Within AMSET without the carriers' screening of phonons (r²SCAN's bands fitted to HSE06's, with spin-orbit coupling), ZrSe$_{2}$ (P$\bar{3}$m1, trigonal) (temperature: 300, bands: hse06, carriers: electrons, doping: 19) is found to have a Seebeck coefficient with 10¹⁹ electrons per cm³ at 300 K by AMSET of -308 μV/K, a peak power factor with electrons at 300 K by AMSET of 10.9 μW/(cm K²), a peak power factor with electrons at 300 K by AMSET along the best axis of 14.7 μW/(cm K²), a ratio of the best axis's peak power factor with electrons at 300 K by AMSET to the worst axis's at that doping of 4.3 and a peak figure of merit with electrons at 300 K for an assumed lattice of 0.25.